Computed values

KCs3BrICl2 (#123) by LDA => unit cell volume 322.3 Å³, number of formula units Z 1, volume per atom 40.28 Å³
Ba3In2Bi3Sb (#8) by MACE-MPA-0 (machine-learned potential) => unit cell volume (18 atoms) 695.3 Å³
CaSn2CdO4 (#6) by LDA => unit-cell volume (Z = 1) 139.0 Å³
Hg2SnSiP4 (#82) by N12 => unit cell volume 362.7 Å³, number of formula units Z 2